We ran r²SCAN on Pt9Mn2Mo (space group P4/mmm) and found that its average Bader charge of Mo is 1.29 e, its average Bader charge of Mn is 1.11 e and its average Bader charge of Pt is -0.39 e.
We ran r2SCAN+rVV10 on Pu2SrS4 (space group Cmcm) and found that its average Bader charge of Sr is 1.55 e, its average Bader charge of Pu is 1.82 e and its average Bader charge of S is -1.30 e.
We ran r²SCAN on Dy3GaS6 (space group Cmc21) and found that its average Bader charge of Dy is 1.98 e, its average Bader charge of Ga is 1.31 e and its average Bader charge of S is -1.21 e.
We ran r²SCAN on TcCs2H9 (space group P-62m) and found that its average Bader charge of Cs is 0.84 e, its average Bader charge of Tc is 0.99 e and its average Bader charge of H is -0.30 e.
When TiV (space group P4/nmm) is calculated with r²SCAN, the average Bader charge of Ti is 0.46 e and the average Bader charge of V is -0.46 e.
When MgBi2O5 (space group P21/c) is calculated with r²SCAN, the average Bader charge of Bi is 2.26 e, the average Bader charge of Mg is 1.76 e and the average Bader charge of O is -1.25 e.
When UMgKBr6 (space group P-31c) is calculated with r2SCAN+U, the average Bader charge of K is 0.87 e, the average Bader charge of Mg is 1.72 e, the average Bader charge of U is 2.04 e and the average Bader charge of Br is -0.77 e.
We ran r²SCAN on Nb3NaTe4O16 (space group P21/m) and found that its average Bader charge of Na is 0.90 e, its average Bader charge of Nb is 2.93 e, its average Bader charge of Te is 2.45 e and its average Bader charge of O is -1.22 e.
When Al5PdCo2Ti2 (space group P4/mbm) is calculated with r²SCAN, the average Bader charge of Ti is 1.32 e, the average Bader charge of Co is -3.31 e, the average Bader charge of Pd is -1.66 e and the average Bader charge of Al is 1.13 e.
When CaMg14Bi (space group Amm2) is calculated with r²SCAN, the average Bader charge of Ca is 1.18 e and the average Bader charge of Bi is -2.31 e.
When C10H14O (space group Cmc21) is calculated with r2SCAN+rVV10, the average Bader charge of C is 0.11 e, the average Bader charge of H is 0.01 e and the average Bader charge of O is -1.21 e.
When RuNiSrB2 (space group I-4m2) is calculated with r²SCAN, the average Bader charge of Sr is 1.41 e, the average Bader charge of Ni is -0.07 e, the average Bader charge of Ru is -0.43 e and the average Bader charge of B is -0.45 e.
We ran r2SCAN+rVV10 on C7H6ClNO2 (space group P-1) and found that its average Bader charge of C is 0.48 e, its average Bader charge of H is 0.10 e, its average Bader charge of O is -1.19 e, its average Bader charge of N is -1.29 e and its average Bader charge of Cl is -0.23 e.
We ran r2SCAN+rVV10 on Ba2TeI2 (space group P-3m1) and found that its average Bader charge of Ba is 1.47 e, its average Bader charge of Te is -1.42 e and its average Bader charge of I is -0.76 e.
When MoV2Ge (space group P42/mmc) is calculated with r²SCAN, the average Bader charge of V is 0.59 e, the average Bader charge of Mo is -0.12 e and the average Bader charge of Ge is -1.07 e.
When AlLa4Ge3 (space group Pmm2) is calculated with r²SCAN, the average Bader charge of La is 1.22 e, the average Bader charge of Al is -0.35 e and the average Bader charge of Ge is -1.51 e.